* C13H16N2O2S (P-1): r2SCAN+rVV10 electron effective mass 4.40 electron masses